Hf2Nb2Zn (space group I4/mmm) | HISS | conventional cell volume (10 atoms): 190.5 Å³ | volume per atom: 19.05 Å³
Mg3PoO6 (space group R-3, #148) | DFT-r2SCAN | conventional cell volume (hexagonal axes, 60 atoms): 703.8 Å³
Heusler ScPt2Al | DFT-r2SCAN | conventional cell volume (16 atoms): 256.1 Å³
cubic perovskite potassium zinc fluoride | DFT-PBE | conventional cell volume: 70.56 Å³ | number of formula units Z: 1 | volume per atom: 14.11 Å³
WTi4C5 (tungsten titanium carbide) (space group R-3m, #166) | SevenNet-0 (machine-learned potential) | conventional cell volume (hexagonal axes, 30 atoms): 307.3 Å³
PtSc2SnO6 (platinum scandium tin oxide) (space group P-6m2, #187) | DFT-PBEsol | conventional cell volume: 125.2 Å³ | number of atoms in the cell: 10
GeBi2S2Te2 (space group R3m) | rev-vdW-DF2 | conventional cell volume (hexagonal axes, Z = 3): 577.6 Å³ | volume per atom: 27.50 Å³
TaMoSe4 (tantalum molybdenum selenide) (space group P2/m, #10) | rev-vdW-DF2 | conventional cell volume (6 atoms): 126.3 Å³
Ta3Ru (space group Immm) | DFT-PBEsol | conventional cell volume: 131.8 Å³ | number of atoms in the cell: 8
scheelite-type lutetium orthovanadate (space group I4_1/a, #88) | DFT-r2SCAN | conventional cell volume: 273.2 Å³ | number of formula units Z: 4
C16H12BrNO (space group P-1, #2) | r2SCAN+rVV10 | conventional cell volume: 616.9 Å³ | number of formula units Z: 2 | volume per atom: 9.950 Å³
alpha-NaFeO2-type potassium bismuth sulfide | DFT-r2SCAN | conventional cell volume (hexagonal axes): 327.4 Å³ | number of atoms in the cell: 12 | volume per atom: 27.28 Å³